Calculated properties

CdGa₂Se₄ [P-42m] by DFT-HSE06 → formation energy -0.7 eV/atom
Mg₃HfNi₄ [P4/mmm] by DFT-r2SCAN → formation energy -0.2 eV/atom
rock-salt RbF by optB88-vdW → formation energy -2.9 eV/atom [experiment: formation enthalpy = -549.3 kJ/mol (298 K)]
CdGa₄Bi₄Te [R3m] by optB88-vdW → formation energy -0.1 eV/atom
ordered In₀.₂₅Al₀.₇₅Te [P6₃mc] by r2SCAN+D3(BJ) → formation energy -0.4 eV/atom
YScAl₂N₄ [P4/mmm] by PET-OMat-S (machine-learned potential) → formation energy -1.2 eV/atom
RbScS2 [P63/mmc] by DFT-PBEsol → formation energy -1.8 eV/atom
Au₂AgInSb [P3m1] by PET-OMat-S (machine-learned potential) → formation energy -0.1 eV/atom
Sr₃P₂ [C2/m] by DFT-r2SCAN → formation energy -1.3 eV/atom [experiment: Sr3P2 (phase not stated): formation enthalpy = -160.03 kcal/mol (298 K)]
Na₂LiNb₃O₆ [Cm] by DFT-PBEsol → formation energy -2.3 eV/atom
LaSn₂NbO₆ [R-3] by DFT-PBEsol → formation energy -2.3 eV/atom
ordered CuGa₀.₅Al₀.₅Te₂ [I-4] by DFT-PBEsol → formation energy -0.3 eV/atom
HfGeSi [Cmcm] by r2SCAN+rVV10 → formation energy -0.6 eV/atom
calcium ferrite-type SrIn₂O₄ by r2SCANh → formation energy -2.2 eV/atom
Mn₃Os₃Ga₂ [P-4m2] by DFT-r2SCAN → formation energy -0.1 eV/atom
HZnOF [Pnma] by DFT-r2SCAN → formation energy -1.8 eV/atom
B2 ScCu [Pm-3m] by BEEF-vdW, with its ensemble's spread → formation energy -0.3 eV/atom
RbV₃Cl₁₂ [P-3] by r2SCAN+U+rVV10 → formation energy -1.4 eV/atom
NbAuGa [P-6m2] by DFT-r2SCAN → formation energy -0.2 eV/atom
Li2ScAlO4 [I-42m] by WC (remark: doubtful: it includes the strain energy of another functional's geometry) → formation energy -2.9 eV/atom
AgZnAl2 [R3m] by DFT-r2SCAN → formation energy 0.0 eV/atom
ZnIn3AsSe4 [P1], P1 order with 44% unlike pairs by DFT-r2SCAN → formation energy -0.7 eV/atom
ordered In₀.₅Al₀.₅BSb₂ [Pmm2] by DFT-HSE06 (remark: doubtful: it includes the strain energy of another functional's geometry) → formation energy 0.3 eV/atom
AgAl [Cmmm] by DFT-r2SCAN → formation energy 0.1 eV/atom
Nb₂WB₂ [P4/mbm] by DFT-r2SCAN → formation energy -0.7 eV/atom
RuAg₂O₂F₄ [C2/m] by DFT-HSE06 (remark: doubtful: it includes the strain energy of another functional's geometry) → formation energy -1.1 eV/atom
Sr₂Ca₂Zn₂P₂BiSb [Cm] by r2SCAN+SOC → formation energy -1.0 eV/atom
Ca₂PtGeP₄ [P2/c] by DFT-r2SCAN → formation energy -0.9 eV/atom
SrThBr₆ [C2/m] by PET-MAD-S 1.6+D3(BJ) (machine-learned potential) → formation energy -2.3 eV/atom
Cs₂SrZn₂S₄ [C2/m] by PET-MAD-S 1.6 (machine-learned potential) → formation energy -1.5 eV/atom
Pd₂HfO₅ [Pnma] by DFT-r2SCAN → formation energy -1.7 eV/atom
Mo0.75Hf0.25Se2 [R3m], random alloy by r2SCAN+rVV10 → formation energy -0.8 eV/atom